First-principles data

According to WC, Fe6GaGe [P-6m2] has a unit cell volume of 93.03 Å³, a number of formula units Z of 1 and a volume per atom of 11.63 Å³. According to DFT-r2SCAN, HfMoWC2 [R3m] has a volume of the conventional unit cell (hexagonal axes) of 189.6 Å³ and a number of atoms in the cell of 15. According to DFT-PBE, HgZn3Te4 [P3m1] has a conventional cell volume of 253.2 Å³ and a number of formula units Z of 1. According to DFT-r2SCAN, AgInO(SO4) [C2/c] has a cell volume of 426.2 Å³, a number of formula units Z of 4 and a volume per atom of 13.32 Å³. At the r2SCAN+rVV10 level, C5H14Cl2N2O3Pt [P-1] shows a cell volume (Z = 2) of 534.1 Å³. At the DFT-PBE level, K2NiH7 [R-3m] shows a cell volume V (hexagonal axes, 60 atoms) of 795.6 Å³. At the DFT-PBEsol level, Pd3PtIn4 [Pm] shows a cell volume V of 142.7 Å³ and a number of atoms in the cell of 8. At the DFT-PBE level, cubic CaTiO3 [Pm-3m] shows a volume of the conventional unit cell (5 atoms) of 58.66 Å³ and a volume per atom of 11.73 Å³. At the DFT (LDA) level, TlSbTe2 (thallium antimony ditelluride) [R-3m] shows a volume of the conventional unit cell (hexagonal axes) of 372.1 Å³ and a number of formula units Z of 3. At the DFT-PBEsol level, alpha-quartz GeO2 [P3121] shows a conventional cell volume of 117.7 Å³, a number of atoms in the cell of 9 and a volume per atom of 13.08 Å³. At the DFT (LDA) level, NbWMo2 [P2/m] shows a conventional cell volume of 62.72 Å³ and a number of formula units Z of 1. According to DFT-r2SCAN, Ba3LaAl8 [R3m] has a unit cell volume (hexagonal axes) of 888.1 Å³ and a number of formula units Z of 3.